{"compound": "monoclinic hafnia", "space_group": "P21/c", "system": "(Sr_Hf + F_O) complex", "method": "PBE0", "remark": "the host may rearrange around F_O–Sr_Hf(+1)", "transition level above valence band (+1/-1) [eV]": 1.41}
{"compound": "amorphous Si63N37 at 2.671 g/cm³", "method": "r2SCAN+rVV10", "remark": "a learned potential made the glass", "Young's modulus [GPa]": 179.336, "mean coordination": 3.627, "mean bond length [Å]": 1.986, "formation energy [eV/atom]": -0.544, "pressure [GPa]": -1.188}
{"compound": "Hf5 Se6 Te4", "space_group": "Cm", "system": "2D form, 1L nanosheet", "method": "DFT-LDA", "remark": "doubtful: it includes the strain energy of another functional's geometry", "formation energy [eV per atom]": -1.06}
{"compound": "C16H12Cl3FeN2O2", "space_group": "P-1", "method": "r2SCAN+rVV10", "mean Bader charge (N) [e]": -1.31, "mean Bader charge (H) [e]": 0.07, "mean Bader charge (Fe) [e]": 1.77, "mean Bader charge (C) [e]": 0.22, "mean Bader charge (O) [e]": -1.23, "mean Bader charge (Cl) [e]": -0.39}
{"compound": "La5Ir2Sn", "space_group": "Fmmm", "method": "N12", "density of states within about 0.4 eV of the Fermi level [states/eV per atom]": 1.085}
{"compound": "Sc2ZrPt3 intermetallic", "space_group": "Cmmm", "method": "r2SCAN meta-GGA", "daylight through a 10 nm film [%]": 54, "width of hyperbolic range [eV]": 0.00, "mean interband ε2 from 800 to 2500 nm": 18}
{"compound": "Y5Sc4Rh4 intermetallic", "space_group": "I4/m", "method": "r2SCAN meta-GGA", "mean Bader basin volume (Y) [Å³]": 19.1, "mean Bader basin volume (Sc) [Å³]": 14.3, "mean Bader basin volume (Rh) [Å³]": 36.1}
{"compound": "La5NiTe2", "space_group": "Pbam", "method": "r2SCAN+rVV10", "nearest neighbours (La–Ni) [Å]": 2.62, "nearest neighbours (La–Te) [Å]": 3.32}
{"compound": "La2Ni3Al9", "space_group": "C2/c", "method": "r2SCAN meta-GGA", "electrons per atom (filled shells, La 5d)": 2.8, "band centre from the Fermi level (filled shells, La 5d) [eV]": -2.87, "electrons per atom (filled shells, La 4f)": 0.2, "band centre from the Fermi level (filled shells, La 4f) [eV]": -2.27, "electrons per atom (filled shells, Ni 3d)": 8.9, "band centre from the Fermi level (filled shells, Ni 3d) [eV]": -2.65}
{"compound": "ZnAgCu", "space_group": "I4mm", "method": "r2SCAN meta-GGA", "volume [Å³ per atom]": 14.1}
{"compound": "copper germanide Cu2Ge", "space_group": "P4/nmm", "method": "r2SCAN meta-GGA", "field gradient Vzz (Ge) [×10²¹ V/m²]": -4.39, "field gradient's asymmetry (Ge)": 0.00, "quadrupole coupling size (Ge) [MHz]": 20.8, "highest NQR line (Ge) [MHz]": 3.47}
{"compound": "cerium iron chloride CeFeCl6", "space_group": "C2/m", "method": "r2SCAN+U+rVV10", "formation energy [eV per atom]": -1.79}
{"compound": "zinc-blende SiGe", "system": "(H_i + B_Si) complex, alloy with ordered site occupancy", "method": "r2SCAN meta-GGA", "remark": "B_Si–H_i(0) can rearrange into a lower defect; B_Si–H_i(-2) can rearrange into a lower defect; at or just beyond a band edge in HSE06", "transition level above valence band (0/-2) [eV]": 0.89}
{"compound": "CsRb2Te2", "space_group": "Cmcm", "method": "r2SCAN+rVV10", "colour CIELAB (L*)": 44, "colour CIELAB (a*)": 1, "colour CIELAB (b*)": -11, "colour CIELAB (C*)": 11}
{"compound": "C26H22N6S8", "space_group": "P-1", "method": "r2SCAN+rVV10", "mean Bader charge (C) [e]": 0.16, "mean Bader charge (H) [e]": 0.06, "mean Bader charge (N) [e]": -1.28, "mean Bader charge (S) [e]": 0.28}
{"compound": "Gd4OsCl4", "space_group": "C2/c", "method": "r2SCAN+rVV10", "electrons per atom (filled shells, Cl 3p)": 5.4, "band centre from the valence band top (filled shells, Cl 3p) [eV]": -6.24}